{"compound": "La2Mg", "space_group": "I4/mmm, #139", "method": "r²SCAN", "electronic DOS at the Fermi energy [per eV per atom]": 0.69}
{"compound": "Hf5Fe4Co", "space_group": "P4/mmm, #123", "method": "r²SCAN", "electronic DOS at the Fermi energy [per eV per atom]": 0.37}
{"compound": "Ca2Pt4Zn3Al", "space_group": "P-4m2, #115", "method": "r²SCAN", "electronic DOS at the Fermi energy [per eV per atom]": 0.32}
{"compound": "Zr3AgN", "space_group": "Pm-3m, #221", "method": "r²SCAN", "electronic DOS at the Fermi energy [per eV per atom]": 0.51}
{"compound": "V12Al3As", "space_group": "Pmmm, #47", "method": "r²SCAN", "electronic DOS at the Fermi energy [per eV per atom]": 1.20}
{"compound": "TaNi2Ir", "space_group": "Amm2", "method": "r²SCAN", "electronic DOS at the Fermi energy [per eV per atom]": 0.28}
{"compound": "Ca2Rh2Tl3", "space_group": "C2/m, #12", "method": "r²SCAN", "electronic DOS at the Fermi energy [per eV per atom]": 0.36}
{"compound": "K4Pu3ZrSe8", "space_group": "R-3m, #166", "method": "r²SCAN+rVV10", "electronic DOS at the Fermi energy [per eV per atom]": 0.55}